DFT results

Within r2SCAN, NbCuZnGa (Pmmm) is found to have a real part ε1 of the complex permittivity for 633 nm light of 7.0 and an absorptive part ε2 of the complex permittivity for 633 nm light of 12.
SrAg2GeSe4 (Pmn21) was studied in r2SCAN+rVV10, where its occupation n_4d per Ag atom equals 9.8, its Ag 4d-band center vs. VBM (occupied states) equals -3.61 eV, its occupation n_4s per Ge atom equals 1.3, its Ge 4s-band center vs. VBM (occupied states) equals -10.18 eV, its occupation n_4p per Ge atom equals 2.2 and its occupation n_4p per Se atom equals 4.8.
Within r2SCAN, CaLa14Sc (P4/mmm) is found to have an average volume per atom of 38 Å3/atom.
An interstitial H atom in Cu2HgSiTe3S (Cm) (growth conditions most conducive to defect formation) was studied in r2SCAN+rVV10 with HSE06 band edges, where its defect formation energy E^f for a mid-gap Fermi level equals 1.56 eV.
RuO3 (R-3c) was studied in r2SCAN, where its shear modulus G equals 93 GPa and its modulus of elasticity equals 206 GPa.
Within r2SCAN, AgScSe2 (P212121) (remark: without LO-TO splitting) is found to have a highest optical phonon frequency at Γ of 264 1/cm.
Within r2SCAN+rVV10, LaAgSb2 (P4/nmm) is found to have a percent a-axis strain at 1% volumetric strain of 0.25 and a % change in c per 1% change in cell volume of 0.51.
Within vdW-DF-cx, NbWAl (Imma) is found to have a wavenumber of the lowest-lying optical phonon at the Brillouin zone centre (negative if imaginary) of 73.97 1/cm.